Within r2SCAN, tetragonal Ba2Pd4GaSb3 (P-4m2) is found to have an interband imaginary permittivity ε″ at 0.5 eV of 63, an interband imaginary permittivity ε″ at 0.75 eV of 41, an interband imaginary permittivity ε″ at 1 eV of 23, an interband imaginary permittivity ε″ at 1.25 eV of 18, an interband imaginary permittivity ε″ at 1.5 eV of 16 and an interband imaginary permittivity ε″ at 2 eV of 8.4. Within r2SCAN, a (101)-oriented tetragonal Ca4Pt3Au surface (P4/mmm) (terminated by a half-occupied layer of PtAu over 2 Ca) is found to have a direction-averaged surface stress (tensile positive) of 1.0 N/m. Within PBEsol+U+SOC, La3PbB (Pm-3m) is found to have a density of electronic states g(E) within roughly 0.2 eV on either side of the Fermi level of 0.457 states/eV per atom. tetragonal ZnCoON (P4/nmm) was studied in HSE06, where its theoretical smallest direct band-gap energy Eg,dir equals 2.41 eV. Within a dielectric-dependent hybrid + spin-orbit coupling, a β-Al1.5In0.25Ga0.25O3/β-Al0.5In0.5GaO3 heterostructure on β-Ga2O3(010) (remark: this method failed a lab check: barrier for holes) is found to have a barrier height for holes going from β-Al1.5In0.25Ga0.25O3 to β-Al0.5In0.5GaO3 of -0.402 eV. triclinic Bi3V16O32 (P1) was studied in r²SCAN+U shifted to the HSE06 gap, where its theoretical energy difference ΔE (absorption onset minus band gap) equals 0.05 eV, its E_onset (direct absorption, α = 10/μm) equals 1.25 eV, its coefficient of direct absorption for 589 nm light equals 22 per μm and its ideal solar cell efficiency η (thickness L = 0.5 μm, direct absorption) equals 29.8 %. tetragonal Ba2Ag2SeTeF2 (P4mm) (-1.5% (100) biaxial strain) was studied in PBEsol+D3(BJ), where its theoretical minimum direct energy gap equals 1.427 eV. tetragonal Ba3Hf2O7 (I4/mmm) (evaluated at temperature T = 300 K) was studied in r2SCAN, where its κ_lat (a axis) equals 5.1 W m⁻¹ K⁻¹, its lattice thermal conductivity along [010] equals 5.1 W m⁻¹ K⁻¹ and its c-axis phonon thermal conductivity kph equals 2.7 W m⁻¹ K⁻¹. tetragonal HfZn4 (I4/m) was studied in r2SCAN, where its net magnetization equals 0.0 μB per atom. Within PET-MAD-S 1.6 (machine-learned potential), Ba2Cu2STeF2 (P4mm) is found to have a ΔHf of -2.2 eV/atom. triclinic Gd3CuO6 (P-1) (temperature: 300) was studied in Boltzmann equation in r²SCAN+U, where its mean fractional linewidth ⟨Γ/ω⟩ at room temperature from the r2SCAN+U phonon Boltzmann equation equals 2.67 % and its wave-like tunneling fraction of the lattice thermal conductivity at room temperature from the Boltzmann transport equation with r2SCAN+U equals 13.75 %. Within r²SCAN+rVV10, Sc and Y on each other's sites in Y3ScSb2 (Ibam) (charge: 0) is found to have an antisite pair formation energy (nearby sites) of -0.11 eV. scheelite-type barium tungsten oxide (I4_1/a) was studied in HSE06, where its mean atomic volume equals 17 A^3/atom. trigonal CsCaLaCl6 (P312) (cell parameters taken from CsCaLaBr6) was studied in PBEsol, where its theoretical E_gap equals 4.7 eV. Within PBEsol, Mn-site Al (Al_Mn) in defect chalcopyrite manganese selenogallate (1 out of 5) is found to have an energy of substitution of -0.7 eV. Within r2SCAN, hexagonal LaFe2Al3 (P6/mmm) is found to have a plasma energy ħω_p of 3.81 eV, a √⟨v_F²⟩ of 4.13 ×10⁵ m/s, a ρ0 × λ of 16.8 ×10⁻¹⁶ Ω m², a ħω_p,min of 3.77 eV, a maximum plasma frequency of 3.84 eV and a resistivity scaling figure of merit ρλ for the best axis of 15.2 ×10⁻¹⁶ Ω m². tetragonal U4Te3O4 (I4/mmm) (+4.5% [001] uniaxial strain) was studied in PBEsol+SOC, where its net magnetization equals 0.7 μB per atom. Within r²SCAN+rVV10, amorphous Ta37Hf35Ge22W6 oxide (remark: a learned potential made the glass) is found to have a κ_min (Cahill-Pohl, 300 K) of 0.76 W m⁻¹ K⁻¹, a high-T Cahill-Watson-Pohl minimum thermal conductivity of 0.82 W m⁻¹ K⁻¹, a speed of sound (longitudinal) of 4.06 km/s and a shear sound velocity of 2.19 km/s. Within r²SCAN + spin-orbit coupling, electrons in the conduction band of 4H-stannic selenide (P6_3mc) (remark: The undoped crystal's own electrons and holes change the coefficient by 10 μV/K or more up to 10¹⁸ per cm³ at 600 K and up to 10¹⁹ at 900 K, and the second set's often at heavier doping and lower temperature too. Those values hang on the gap, and on giving electrons and holes the same relaxation time. r2SCAN usually makes a gap too narrow. HSE06 gives these bands a gap of 1.03 eV) is found to have a maximum S²σ/τ at room temperature of 8.0 ×10¹⁰ W/(m K² s), a maximum S²σ/τ at 600 K of 22 ×10¹⁰ W/(m K² s) and a maximum S²σ/τ at 900 K of 42 ×10¹⁰ W/(m K² s). rhombohedral NaLi2Rh3S6 (R-3) (+1.6% [0001] uniaxial strain) was studied in HSE06, where its electron band mass equals 0.56 m_e. Ca5(PO4)3Cl (P63/m) was studied in r2SCAN, where its effective mass of conduction electrons within the a–b plane equals 0.59 m_e and its electron effective mass along the c axis equals 0.48 m_e. trigonal Mn2NiPt9 (P-3m1) was studied in r2SCAN, where its softest optical mode frequency at q = 0 (negative if unstable) equals -33.75 cm-1. ScPt2Al (P63/mmc) was studied in PBEsol, where its mean atomic volume equals 17 A^3/atom. Within r2SCAN, Sr3Ag2Au (Cmmm) is found to have a hyperbolic window width of 0.00 eV and an average imaginary part of the interband relative permittivity (800–2500 nm) of 4.2. monoclinic Bi2NiInO6 (Pc) was studied in r²SCAN+U, where its Ni spin moment magnitude (with SOC) equals 1.69 μB. Within r2SCAN, tetragonal Sc4Au3Zn (P4/mmm) is found to have a theoretical E_gap of 0.0 eV. Ba2FeIr3O12 (R-3m) was studied in r2SCAN, where its Ba 5d PDOS at EF (states/eV/Ba atom) equals 0.037, its Fe 3d PDOS at EF (states/eV/Fe atom) equals 0.092, its Ir 5d PDOS at EF (states/eV/Ir atom) equals 0.63 and its O 2p PDOS at EF (states/eV/O atom) equals 0.16. tetragonal Hf2Ag (I4/mmm) was studied in r2SCAN, where its compression modulus equals 121 GPa. Within r2SCAN, a film of Hf3Y on amorphous ZrO2 (remark: a learned potential made the glass) is found to have a metal work function after separation from the dielectric of 3.269 eV and an unrelaxed Wad of 4.143 J/m². Within r2SCAN, Mg15HgIn4 (P4/mmm) is found to have a volumetric mass density of 3.90 g/cc, a ΔE vs. competing phases of 10 meV/atom, a cohesive energy per atom of 1.90 eV/atom and a total density of states (TDOS) at EF of 0.40 per eV per atom. hexagonal Sc6CuSb2 (P-62m) was studied in r2SCAN, where its total DOS at the Fermi energy calculated with SOC equals 0.67 per eV per atom. P-site C (C_P) in monoclinic IrSbP (P2_1/c) was studied in HSE06, where its acceptor level (0/-) above Ev equals 0.01 eV and its acceptor level (0/-) below Ec equals 1.45 eV.